Simulation summary

Q: What does DFT-r2SCAN give for Pd5Cu2Au (Immm, No. 71)?
A: The dNN(Pd–Cu) is 2.53 Å and the distance between nearest gold atoms is 2.71 Å.

Task: estimate the r2SCAN+rVV10 result for KTlHgS2 (P2/c, No. 13).
Answer: dNN(Hg–S) 2.35 Å, dNN(Tl–S) 2.81 Å and dNN(K–S) 3.23 Å

Q: What does r2SCAN+U give for LiCoPdF6 (P42nm)?
A: The dNN(Pd–F) is 1.95 Å, the dNN(Co–F) is 1.96 Å and the dNN(Li–F) is 1.96 Å.

Task: estimate the DFT-r2SCAN result for Ni9IrGe2 (P4/mmm, No. 123).
Answer: dNN(Ni–Ge) 2.49 Å, distance between nearest nickel atoms 2.50 Å and dNN(Ni–Ir) 2.52 Å

Task: estimate the DFT-r2SCAN result for Dy3Mn3Ga2Si (P-62m, No. 189).
Answer: dNN(Mn–Si) 2.63 Å, dNN(Mn–Ga) 2.80 Å and dNN(Dy–Si) 2.95 Å

Q: What does DFT-r2SCAN give for Sr2UTiS6 (C2/m, No. 12)?
A: The dNN(Ti–S) is 2.45 Å, the dNN(U–S) is 2.61 Å and the dNN(Sr–S) is 2.98 Å.

Q: What does r2SCAN+rVV10 give for KPdI6 (C2/m, No. 12)?
A: The dNN(Pd–I) is 2.67 Å and the dNN(K–I) is 3.51 Å.

Task: estimate the DFT-r2SCAN result for VCo4Ni2 (P1).
Answer: distance between nearest cobalt atoms 2.41 Å, dNN(Co–Ni) 2.45 Å and dNN(V–Ni) 2.46 Å

Q: What does DFT-r2SCAN give for Rb4CmF10 (P-1, No. 2)?
A: The distance between nearest fluorine atoms is 2.00 Å, the closest curium–fluorine separation is 2.14 Å and the dNN(Rb–F) is 2.73 Å.

Task: estimate the DFT-r2SCAN result for Bi2FeSbO8 (Cmmm).
Answer: dNN(Fe–O) 1.92 Å, dNN(Sb–O) 1.99 Å and dNN(Bi–O) 2.21 Å

Task: estimate the r2SCAN+rVV10 result for C11H9Cl2N3O4 (P-1, No. 2).
Answer: dNN(C–Cl) 1.72 Å

Task: estimate the DFT-r2SCAN result for NaNi4P3 (P4/mmm, No. 123).
Answer: dNN(Ni–P) 2.22 Å and dNN(Na–P) 2.90 Å

Q: What does DFT-r2SCAN give for Y3IrO6 (R-3, No. 148)?
A: The dNN(Ir–O) is 2.07 Å and the dNN(Y–O) is 2.21 Å.

Q: What does r2SCAN+rVV10 give for Rb4KTl3Cl8 (R-3m, No. 166)?
A: The dNN(K–Cl) is 3.16 Å, the dNN(Tl–Cl) is 3.20 Å and the dNN(Rb–Cl) is 3.24 Å.

Task: estimate the r2SCAN+rVV10 result for C24H38N6O4P2PdS4 (P-1).
Answer: dNN(P–S) 2.01 Å and dNN(Pd–S) 2.31 Å

Task: estimate the DFT-r2SCAN result for LaPO4 (lanthanum phosphate) (I4_1/a, No. 88).
Answer: dNN(P–O) 1.54 Å and dNN(La–O) 2.53 Å